Simulation summary

| Compound | Symmetry | System | Functional | Remark | Result | measured |
|---|---|---|---|---|---|---|
| Y8NiZn2 | C2/m | - | DFT (r2SCAN) | - | largest spin moment within a sphere 0.60 μB | - |
| orthorhombic Na2PbGeTe2Se2 | Fmm2, orthorhombic | - | DFT-LDA | - | mean electron effective mass 0.45 electron masses | - |
| trigonal SrHfP2O8 | P-3m1, trigonal | - | MACE-MPA-0+D3(BJ) (machine-learned potential) | - | volume 14.2 Å³ per atom | - |
| Sr2Zn(BO3)2 | C2/m | - | DFT (r2SCAN) | without LO-TO splitting | highest zone-center phonon frequency 1265 cm⁻¹ | - |
| cubic YNiCuIn | F-43m, cubic | - | DFT (r2SCAN) | - | interband ε2 (0.5 eV) 83; interband ε2 (0.75 eV) 47; interband ε2 (1 eV) 30; interband ε2 (1.25 eV) 20; interband ε2 (1.5 eV) 20; interband ε2 (2 eV) 12 | - |
| rhombohedral La4Ga2Al | R-3m, rhombohedral | Sn_Ga center, sublattice concentration 1/8 | DFT (r2SCAN) | - | density of states within about 0.4 eV of the Fermi level 0.878 states/eV per atom | - |
| cubic Zr4Os2N | Fd-3m, cubic | - | r2SCAN, from the Fermi surface | - | mean plasma frequency 1.62 eV | - |
| interface between crystalline Zr3Tc and a-Al2O3, with 4.5 interfacial O atoms per nm² | - | - | r2SCAN with HSE06 band edges | a learned potential made the glass; doubtful | hole barrier 5.141 eV | - |
| Y5Zr4Co4 | I4/m | - | DFT (r2SCAN) | - | plasma frequency 2.10 eV; rms Fermi velocity 2.46 ×10⁵ m/s; resistivity times mean free path 28.9 ×10⁻¹⁶ Ω m²; lowest plasma frequency 1.60 eV; highest plasma frequency 2.85 eV; resistivity times mean free path along best axis 17.2 ×10⁻¹⁶ Ω m² | - |
| orthorhombic LiCa3Bi2H | Pnma, orthorhombic | - | r2SCAN+rVV10 | - | energy above hull 0.0 meV/atom; cohesive energy 3.21 eV/atom; density 5.22 g/cm³; formation energy with spin-orbit coupling -0.946 eV/atom | - |
| orthorhombic BiAsS3 | Pnma, orthorhombic | - | HSE06 with spin–orbit coupling | - | undoped Seebeck coefficient (a, 900 K) -185 μV/K; undoped Seebeck coefficient (b, 900 K) -601 μV/K; undoped Seebeck coefficient (c, 900 K) 378 μV/K | - |
| rhombohedral La2InTe | R-3m, rhombohedral | ordered C2/m structure | DFT (PBEsol) | - | calculated band gap 0.00 eV | - |
| CsCl-type cesium iodide | - | - | hybrid DFT (HSE06) | - | calculated band gap 4.96 eV | band gap 6.3 eV (B2 (CsCl-type)) |
| KBeScSe3 | Cmcm | - | hybrid DFT (HSE06) | - | calculated least direct gap 2.61 eV; calculated band gap with spin-orbit coupling 2.44 eV | - |
| Mg2Zn4SeTe5 | P3m1 | - | DFT (PBEsol) | - | lowest optical phonon at the zone centre (negative if imaginary) 22.31 cm⁻¹ | - |
| CoNi2Sn4 | R-3m | - | DFT (r2SCAN) | - | states at Fermi level with spin-orbit coupling 0.42 per eV per atom | - |